With HSE06 hybrid DFT, we obtain for the point defect Sn_Si in non-crystalline N₅₇.₁₄Si₄₂.₈₆ (remark: this method missed its lab check in oxides; a learned potential made the glass) a standard deviation of the site distribution of vertical levels for the -1 to 0 transition, referenced to the valence band top of 0.43 eV, a standard deviation of the site distribution of vertical levels for the -1 to -2 transition, referenced to the valence band top of 0.40 eV and a standard deviation of the site distribution of vertical levels for the -2 to -1 transition, referenced to the valence band top of 0.64 eV.